formula & method & energy of reaction on the oxide [eV] & log10 of the selectivity ratio in favor of oxide & log10 of the precursor exposure needed to coat the hole, in Pa·s \\
\hline
dimethylboron chloride (120 °C) & PBE-D3 & -0.37 & -3.44 & 1.41 \\